Computed values

## BaGaSiH (P6₃/mmc)
r²SCAN results
cell volume V (16 atoms): 332.6 Å³
volume per atom: 20.79 Å³

## orthorhombic cupric telluride
rev-vdW-DF2 results
cell volume V (4 atoms): 90.80 Å³
volume per atom: 22.70 Å³

## BaSnHf₂O₆ (P4/mmm)
LDA results
cell volume V: 137.1 Å³
number of formula units Z: 1

## SrRuSi₃ (I4mm)
r²SCAN results
cell volume V: 181.5 Å³
number of atoms in the cell: 10